TlBa4Bi3O12 (No. 12) | r2SCAN | N(E_F) including spin-orbit coupling 0.08 per eV per atom
K2MgRuH6 (P-3m1), at 300 K | r2SCAN | lattice thermal conductivity (k_L) 6.6 W/m-K | monoisotopic lattice thermal conductivity 7.4 W/m-K | κ_L at 100 nm grain size 4.9 W/m-K | lattice thermal diffusivity 4.3 mm²/s | isochoric heat capacity Cv 1.51 MJ/(m³ K)
SiC(111)B [F-43m] on hexagonal MoS2(0001) | r2SCAN+rVV10 | separation work 0.65 J m-2 | shortest distance across the interface 2.28 Å | potential step due to the interface dipole 0.43 eV
NbB5O10 (No. 14) | r2SCAN | Nb 4d orbital occupancy per atom 2.6 | occupied Nb 4d band centre relative to the VBM -4.43 eV | B 2p orbital occupancy per atom 1.1 | occupied B 2p band centre relative to the VBM -4.55 eV | O 2p orbital occupancy per atom 4.8 | occupied O 2p band centre relative to the VBM -2.88 eV
Cr3C2 (trichromium dicarbide) (No. 62) | r2SCAN (remark: metallic, and in good metals electrons carry most of the heat) | K/μ 1.41 | longitudinal wave velocity 8.22 km/s | transverse wave speed c_T 4.97 km/s | Debye sound velocity v_D 5.49 km/s | Debye temperature θ_D 789 K | amorphous limit of the lattice thermal conductivity 2.4 W/m-K
Na3LiMn2O6 (No. 12) | HSE06 | magnitude of the largest Mn magnetic moment within atomic spheres 2.68 Bohr magnetons
CaNi5B2 (No. 71) | r2SCAN | bulk modulus B 164 GPa
InGaSnTe (No. 9) | r2SCAN+rVV10 | bulk modulus B 42 GPa
NbSbF10 (No. 2), neutral niobium vacancy defect (VNb), Nb-rich limit | r2SCAN+rVV10 | E_f 20.86 eV
NaCuAl2Te4 (No. 5) | r2SCAN+rVV10 | atomic volume 29.9 Å^3/atom
CsCaPS4 (No. 11) | r2SCAN+rVV10 (remark: has imaginary modes; without LO-TO splitting) | maximum zone-center phonon frequency (no LO-TO splitting) 581 cm⁻¹
Nb6FeRu (No. 139) | r2SCAN+SOC | ruthenium orbital moment m_orb for S ∥ c 0.010 Bohr magnetons
La3O3Se (No. 12) | r2SCAN | atomic volume 21.4 Å^3/atom
La2Pd4Ga3Sn (P-4m2) | r2SCAN | zz component of the La electric-field-gradient tensor in its principal axis system 3.46 ×10²¹ V/m² | EFG asymmetry (La) 0.02 | La NQCC (absolute value) 17.2 MHz | highest zero-field quadrupole resonance frequency of the La nuclei 3.69 MHz | zz component of the Sn electric-field-gradient tensor in its principal axis system -11.0 ×10²¹ V/m² | EFG asymmetry (Sn) 0.00
Fe5B2Si (I4/mcm), Al substituting for B, 1 in 8 | r2SCAN+rVV10 | near-Fermi-level density of states (DOS, window half-width ≈ 0.4 eV) 0.539 states/eV per atom | spin polarisation of the electronic states near the Fermi level -44.33 % | maximum local spin moment 2.607 Bohr magnetons
MoRhPt4 (No. 12) | r2SCAN | avg. Im ε_inter for λ from 800 to 2500 nm 79